Computed values

Formula; Symmetry; Method; Result; experiment
Mn₅As₂O₁₂; #148; DFT-r2SCAN; "crystal density 5.28 g/cc; signed distance to the hull of all other phases (positive above) 40 meV per atom; crystal binding energy relative to isolated atoms 4.74 eV per atom"; -
PbFCl-type calcium hydride chloride; -; DFT-r2SCAN; "crystal density 2.54 g/cc; signed distance to the hull of all other phases (positive above) -31 meV per atom; crystal binding energy relative to isolated atoms 3.65 eV per atom"; density = 2.45 g/cm³ (PbClF type, 298 K)
ThOs₃Al₂; #191; DFT-r2SCAN; "crystal density 13.57 g/cc; signed distance to the hull of all other phases (positive above) 105 meV per atom; crystal binding energy relative to isolated atoms 6.59 eV per atom; total DOS at the Fermi energy 0.93 per eV per atom"; -
Ba₂CdAs₂; #36; DFT-PBE; "crystal density 5.36 g/cc; signed distance to the hull of all other phases (positive above) -66 meV per atom; crystal binding energy relative to isolated atoms 3.06 eV per atom"; -
Sr(PF₆)F; #2; DFT-r2SCAN; "crystal density 3.56 g/cc; signed distance to the hull of all other phases (positive above) -24 meV per atom; crystal binding energy relative to isolated atoms 4.59 eV per atom"; -
LiReMn₂H₆; #225; DFT-r2SCAN; "crystal density 6.44 g/cc; crystal binding energy relative to isolated atoms 3.05 eV per atom"; -
Y₂SI₂; #166; r2SCAN+rVV10; "crystal density 5.19 g/cc; signed distance to the hull of all other phases (positive above) -49 meV per atom; crystal binding energy relative to isolated atoms 4.81 eV per atom; total DOS at the Fermi energy 0.25 per eV per atom"; -
calcium bromide chloride; #62; r2SCAN+rVV10; "crystal density 3.57 g/cc; signed distance to the hull of all other phases (positive above) 18 meV per atom; crystal binding energy relative to isolated atoms 4.20 eV per atom"; -
Zn2MnWO6; R3; r2SCAN+U; "crystal density 7.05 g/cc; signed distance to the hull of all other phases (positive above) 91 meV per atom"; -
SnRuS; #14; DFT-PBE; "crystal density 7.23 g/cc; signed distance to the hull of all other phases (positive above) 67 meV per atom; crystal binding energy relative to isolated atoms 4.63 eV per atom; total DOS at the Fermi energy 0.46 per eV per atom"; -
TmMg₈; #12; DFT-r2SCAN; "crystal density 2.85 g/cc; total DOS at the Fermi energy 0.47 per eV per atom"; -
NbRuAs; F-43m; DFT-PBEsol; crystal density 8.69 g/cc; -
Al(OH)F₂; #35; DFT-r2SCAN; "crystal density 2.39 g/cc; signed distance to the hull of all other phases (positive above) 34 meV per atom; crystal binding energy relative to isolated atoms 5.01 eV per atom"; -
ScReB₄; #65; DFT-r2SCAN; "crystal density 7.88 g/cc; signed distance to the hull of all other phases (positive above) 83 meV per atom; crystal binding energy relative to isolated atoms 6.63 eV per atom; total DOS at the Fermi energy 0.30 per eV per atom"; -
Ag₂BaSiTe₄; #23; DFT-r2SCAN; "crystal density 5.72 g/cc; crystal binding energy relative to isolated atoms 3.32 eV per atom"; -
HfNF; #9; DFT-r2SCAN; "crystal density 8.25 g/cc; crystal binding energy relative to isolated atoms 6.67 eV per atom"; -
Li₅Mn₄Sb₄; #99; DFT-r2SCAN; "crystal density 4.57 g/cc; crystal binding energy relative to isolated atoms 2.84 eV per atom; total DOS at the Fermi energy 0.34 per eV per atom"; -
NaRuO₂; #12; DFT-r2SCAN; "crystal density 6.04 g/cc; crystal binding energy relative to isolated atoms 4.57 eV per atom; total DOS at the Fermi energy 0.11 per eV per atom"; -
Cs₄PtCO₃; #8; r2SCAN+rVV10; "crystal density 5.64 g/cc; crystal binding energy relative to isolated atoms 4.13 eV per atom"; -
barium zinc oxysulfide; #63; r2SCAN+rVV10; "crystal density 5.42 g/cc; signed distance to the hull of all other phases (positive above) -39 meV per atom; crystal binding energy relative to isolated atoms 4.55 eV per atom"; -
MgHg₂Te₃; #156; DFT-PBEsol; "crystal density 6.536 g/cc; average nearest-neighbor distance 2.806 Å; lattice parameter a 4.604 Å; cell parameter along the c axis 11.19 Å; mean Hg-site bond distance (CN = 4) 2.822 Å"; -
rock-salt yttrium arsenide; #225; DFT-PBEsol; "crystal density 5.727 g/cc; average nearest-neighbor distance 2.874 Å; lattice parameter a 5.749 Å; mean As-site bond distance (CN = 6) 2.874 Å"; density = 5.59 g/cm³ (298 K), a = 5.796 Å (NaCl structure)
Y₃Mg₃N₅; #160; DFT-r2SCAN; "crystal density 4.51 g/cc; signed distance to the hull of all other phases (positive above) 48 meV per atom; crystal binding energy relative to isolated atoms 5.21 eV per atom"; -
CaTh₂NbSn₅; #63; DFT-r2SCAN; "crystal density 8.21 g/cc; signed distance to the hull of all other phases (positive above) 74 meV per atom; crystal binding energy relative to isolated atoms 4.58 eV per atom; total DOS at the Fermi energy 0.37 per eV per atom"; -
Sc₂Co₃RuSi₄; #115; DFT-r2SCAN; "crystal density 5.68 g/cc; signed distance to the hull of all other phases (positive above) 27 meV per atom; crystal binding energy relative to isolated atoms 5.45 eV per atom; total DOS at the Fermi energy 0.42 per eV per atom"; -
RbY₂SbS₅; #14; r2SCAN+rVV10; "crystal density 3.82 g/cc; signed distance to the hull of all other phases (positive above) 19 meV per atom; crystal binding energy relative to isolated atoms 4.80 eV per atom"; -
KIrAs; P4/nmm; optB86b-vdW; "crystal density 6.18 g/cc; signed distance to the hull of all other phases (positive above) 22 meV per atom; total DOS at the Fermi energy 0.55 per eV per atom"; -
manganese(II) fluoride; #60; r2SCAN+U; "crystal density 3.99 g/cc; signed distance to the hull of all other phases (positive above) -225 meV per atom"; density = 3.99 g/cm³ (orthorhombic high-pressure phase (II), X-ray density, X-ray diffraction)
Pt₂CuGe₃; #115; DFT-r2SCAN; "crystal density 10.65 g/cc; total DOS at the Fermi energy 0.399 per eV per atom"; -
LiCaAs; #62; r2SCAN+rVV10; "crystal density 3.34 g/cc; signed distance to the hull of all other phases (positive above) -85 meV per atom"; -
W₃Se₂Br₁₂; #2; r2SCAN+rVV10; "crystal density 5.79 g/cc; signed distance to the hull of all other phases (positive above) 90 meV per atom; crystal binding energy relative to isolated atoms 3.32 eV per atom"; -
Li₅Ni₂H₁₃; #156; DFT-r2SCAN; "crystal density 1.78 g/cc; signed distance to the hull of all other phases (positive above) 35 meV per atom; crystal binding energy relative to isolated atoms 2.63 eV per atom"; -